Formula & Symmetry & Functional & Result \\
\hline
ordered SrAg$_2$In$_{1.5}$Ga$_{0.5}$ & P-4m2 & DFT-r2SCAN & volume of the conventional unit cell (10 atoms) 245.8 Å³ \\
C$_5$H$_5$N$_3$S & P-1 & r2SCAN+D3(BJ) & cell volume (28 atoms) 291.7 Å³ \\
βII-Li$_2$FeSiO$_4$ & - & r2SCAN+U & unit cell volume (16 atoms) 164.2 Å³ \\
Hg$_2$ZnTe$_3$ & Cc & DFT-HSE06 & volume of the unit cell (24 atoms) 793.2 Å³ \\